With HSE06 hybrid DFT, we obtain for Mg8Al (I4/mmm) a unit-cell volume of 397.7 Å³, a number of atoms in the cell of 18 and a volume per atom of 22.09 Å³. Calculations on trigonal Ga₂InAs₂Sb (P3m1, no. 156) with DFT-LDA yield a unit cell volume (12 atoms) of 308.5 Å³. With r2SCAN meta-GGA, we obtain for Ba2Al2WO8 (P4bm) a unit cell volume (26 atoms) of 403.3 Å³. With r2SCAN+rVV10, we obtain for orthorhombic KIO (Cmcm, no. 63) a unit cell volume (12 atoms) of 288.8 Å³. Calculations on monoclinic antimonic oxide (C2/c, no. 15) with r2SCAN meta-GGA yield a unit cell volume of 322.8 Å³, a number of formula units Z of 4 and a volume per atom of 11.53 Å³. Calculations on tetragonal GaAl₂As₂Sb (I4̄m2, no. 119) with DFT-LDA yield a unit cell volume (12 atoms) of 291.2 Å³. With PET-OMAD-S (machine-learned potential), we obtain for orthorhombic BaMgGa₃ (F222, no. 22) a volume of the unit cell of 461.2 Å³ and a number of formula units Z of 4. Calculations on triclinic Co₈Al₃Si₅ (P1, no. 1) with PET-OMat-S (machine-learned potential) yield a volume of the unit cell (16 atoms) of 180.0 Å³. Calculations on trigonal K₂TiN₂ (P3̄m1, no. 164) with DFT (PBEsol) yield a volume of the conventional unit cell of 89.71 Å³ and a number of formula units Z of 1. Calculations on I-aurous bromide with r2SCAN+D3(BJ) yield a unit cell volume of 447.6 Å³ and a number of formula units Z of 8. With HSE06 hybrid DFT, we obtain for Mg5ZnS2Te4 (P3m1) a volume of the unit cell (Z = 1) of 348.6 Å³. Calculations on trigonal TiAlN₂ (P3m1, no. 156) with DFT (PBEsol) yield a volume of the conventional unit cell (Z = 1) of 45.07 Å³ and a volume per atom of 11.27 Å³. Calculations on monoclinic Ag₄HgGe₂S₇ (Cc, no. 9) with r2SCAN+rVV10 yield a cell volume (56 atoms) of 1243 Å³. With DFT (PBE), we obtain for TlGaSeTe (Fmmm) a cell volume V of 963.6 Å³ and a number of atoms in the cell of 32. With r2SCAN+rVV10, we obtain for triclinic CrNb₂Te₂Se₄ (P1, no. 1) a conventional cell volume of 424.3 Å³ and a number of atoms in the cell of 18. Calculations on rhombohedral SrAl₂B₂O₇ (R32, no. 155) with MACE-MPA-0 (machine-learned potential) yield a cell volume V (hexagonal axes, Z = 3) of 515.4 Å³. With r2SCAN meta-GGA, we obtain for hcp Nb (P63/mmc) a volume of the conventional unit cell (2 atoms) of 37.04 Å³. With LC-ωPBE, we obtain for tetragonal Au₂ZnSiSe₄ (I4̄, no. 82) a unit cell volume of 366.9 Å³, a number of atoms in the cell of 16 and a volume per atom of 22.93 Å³. Calculations on tetragonal YFe₂H₄ (I4₁/a, no. 88) with r2SCAN meta-GGA yield a volume of the unit cell (Z = 4) of 248.4 Å³. With vdW-DF2, we obtain for rhombohedral PtSbTe₃ (R3̄m, no. 166) a cell volume (hexagonal axes, Z = 6) of 975.5 Å³. Calculations on orthorhombic La₂OSe₂ (Pnma, no. 62) with SevenNet-l3i5 (machine-learned potential) yield a unit cell volume of 512.8 Å³, a number of atoms in the cell of 20 and a volume per atom of 25.64 Å³. Calculations on GaMo4S8 (F-43m) with vdW-DF2 yield a cell volume (52 atoms) of 1030 Å³ and a volume per atom of 19.80 Å³. With r2SCAN meta-GGA, we obtain for orthorhombic CaMn₂F₆ (Immm, no. 71) a unit cell volume (18 atoms) of 217.6 Å³. With DFT-LDA, we obtain for Ca3NP (P63/mmc) a unit cell volume (Z = 2) of 197.7 Å³ and a volume per atom of 19.77 Å³.